First-principles data

optB86b-vdW run on CsPdBr3 (space group Pm-3m) finished: magnetic moment = 0.00 μB per formula unit
r2SCAN meta-GGA run on Sc3SiS2 (space group Immm) finished: magnetic moment = 0.00 μB per formula unit
DFT (PBE) run on TiCoCu2 (space group Pmmm) finished: magnetic moment = 0.38 μB per formula unit
r2SCAN meta-GGA run on CoNi (space group P4/nmm) finished: magnetic moment = 2.55 μB per formula unit
r2SCAN meta-GGA run on TbTh2Al6 (space group Cmmm) (remark: 4f moments left out) finished: magnetic moment = 0.00 μB per formula unit
r2SCAN meta-GGA run on Np4Te5 (space group I4/m) (remark: the magnetic order is undecided) finished: magnetic moment = 17.43 μB per formula unit
r2SCAN meta-GGA run on Fe4BP (space group P-6) finished: magnetic moment = 8.57 μB per formula unit
r2SCAN meta-GGA run on Hf2Bi (space group C2/m) finished: magnetic moment = 0.00 μB per formula unit
r2SCAN+rVV10 run on Ni2MoS5 (space group P63/mmc) (remark: the magnetic order is undecided) finished: magnetic moment = 0.22 μB per formula unit
PBEsol+SOC run on Hf3V2In (space group Cmmm) (remark: another spin order may be lower) finished: magnetic moment = 4.40 μB per formula unit
HSE06+D3 run on GaS (space group R-3m) finished: magnetic moment = 0.00 μB per formula unit
DFT (PBE) run on LiGaI3 (space group P21/m) finished: magnetic moment = 0.00 μB per formula unit
r2SCAN+rVV10 run on Li2Mn(OH)6 (space group P1) (remark: the magnetic order is undecided) finished: magnetic moment = 3.0 μB per formula unit
DFT (PBE) run on LaAu (space group Pm-3m) finished: magnetic moment = 0.00 μB per formula unit
r2SCAN meta-GGA run on CaLaIn4 (space group Imm2) finished: magnetic moment = 0.00 μB per formula unit
r2SCAN meta-GGA run on C15 GdFe2 (space group Fd-3m) finished: magnetic moment = 3.36 μB per formula unit
r2SCAN meta-GGA run on SrCu4Ag (space group Cmmm) finished: magnetic moment = 0.00 μB per formula unit
r2SCAN meta-GGA run on MgMo2O4 (space group I-4m2) finished: magnetic moment = 0.00 μB per formula unit
rVV10 run on FeCo4Mn (space group P6/mmm) (remark: another spin order may be lower) finished: magnetic moment = 11.92 μB per formula unit
DFT (PBEsol) run on RuAg2Cu3 (space group P3m1) finished: magnetic moment = 0.44 μB per formula unit
r2SCAN+rVV10 run on Cs2PbGeBr6 (space group P-3m1) finished: magnetic moment = 0.00 μB per formula unit
r2SCAN meta-GGA run on BaMo2O7 (space group Pbcm) finished: magnetic moment = 0.00 μB per formula unit
r2SCAN meta-GGA run on SiTeO5 (space group C2/c) finished: magnetic moment = 0.00 μB per formula unit
r2SCAN meta-GGA run on Ca3GdNP2 (space group Immm) (remark: another spin order may be lower) finished: magnetic moment = 7.0 μB per formula unit